[DFT (PBE)] rock-salt TiN (Fm-3m): unit-cell volume (8 atoms) = 76.63 Å³
[r2SCAN meta-GGA] Ca9Mn7Tc16O48 (R3): unit-cell volume (hexagonal axes, Z = 3) = 2743 Å³
[DFT-LDA] Hf2ZrAgN (P4/mmm): cell volume (5 atoms) = 82.65 Å³, volume per atom = 16.53 Å³
[PBE+U] LiMnHf2F11 (Cm): unit cell volume (30 atoms) = 426.3 Å³
[DFT (PBEsol)] SnMg3SeTe3 (Pmm2): unit-cell volume = 272.9 Å³, number of atoms in the cell = 8
[r2SCAN meta-GGA] Zr3Ag2B4 (R-3m): cell volume (hexagonal axes) = 365.6 Å³, number of formula units Z = 3
[r2SCAN meta-GGA] Li2InGaTe4 (I-4): cell volume (16 atoms) = 507.5 Å³
[optB86b-vdW] Rb3O (P-3m1): cell volume (Z = 1) = 173.4 Å³